{"formula": "Mn3O5", "sg": "P-1", "xc": "r2SCAN+U", "conventional cell volume [Å³]": 165.4, "number of formula units Z": 2}
{"formula": "SnMgTiTe4", "sg": "R3m", "xc": "rVV10", "unit-cell volume (hexagonal axes, Z = 3) [Å³]": 640.4}